DFT results

Hf-Ru-In compound Hf2RuIn (space group P4/mmm, no. 123) by r²SCAN => C_abs/V of a small sphere in water (400–700 nm) 11 μm²/μm³, C_abs/V of a small sphere in water (700–1350 nm) 3.6 μm²/μm³